DFT results

## Cu$_{2}$AgAu$_{2}$Zn$_{2}$ [C2/m]
r2SCAN meta-GGA results
real part of the dielectric constant at a wavelength of 633 nm: -17
imaginary dielectric function ε$_{2}$(633 nm): 5.7